Computed values

Q: What does HSE06 give for rock salt ScN?
A: The computed min. direct gap is 2.01 eV.
When it is measured, the smallest direct gap is 2.1 eV (rock-salt).

Task: estimate the SCAN result for triclinic KNa2YBr3Cl3 (P1) (remark: doubtful: it includes the strain energy of another functional's geometry).
Answer: E_f -2.22 eV per atom

Task: estimate the r²SCAN result for HfTaCAs (P-6m2).
Answer: average atomic basin volume of hafnium from Bader analysis 12.2 Å3, average atomic basin volume of tantalum from Bader analysis 12.9 Å3, average atomic basin volume of carbon from Bader analysis 13.2 Å3 and average atomic basin volume of arsenic from Bader analysis 21.2 Å3

Q: What does r2SCAN+rVV10 and r2SCAN give for orthorhombic CaYAgTe2Se (Cmcm)?
A: The electron Fröhlich parameter α_e is 1.34, the polaron binding energy E_pol (electron) is 32 meV, the electron polaron effective mass is 0.83 m0, the hole Fröhlich coupling constant is 1.12, the polaron binding energy E_p (holes) is 26 meV and the m_pol (holes) is 0.58 m0.

Task: estimate the r2SCAN, quasi-harmonic to first order result for hexagonal Li6Tc3N6HF2 (P6_3/mcm).
Answer: r2SCAN-calculated average linear thermal expansivity at T = 300 K 12.6 ppm/°C, r2SCAN-calculated mean Grüneisen constant at 300 K 1.50, constant-volume thermal pressure coefficient at 300 K from the r2SCAN functional 4.89 MPa/K, α_a (300 K, r2SCAN) 8.4 ppm/°C, linear thermal expansion coefficient along the b axis at 300 K (r2SCAN) 8.4 ppm/°C and c-axis CTE at 300 K (r2SCAN) 20.8 ppm/°C

Task: estimate the PBEsol + SOC result for tetragonal Hf2RhAu3 (P4mm).
Answer: bulk resistivity at room temperature 48.0 μΩ-cm

Q: What does HSE06 give for rhombohedral Rb2PbCr2O8 (R-3m)?
A: The high-frequency relative permittivity is 3.44, the refractive index (RI) is 1.86, the linear birefringence is 0.192, the reflectivity below the band gap is 0.090 and the α_e is 22.4 Å³ per formula unit.

Task: estimate the HSE06 result for tetragonal RaGdMn2O5 (P4/mmm).
Answer: largest unsigned sphere-projected magnetic moment among gadolinium sites 6.91 μB and largest unsigned sphere-projected magnetic moment among manganese sites 3.74 μB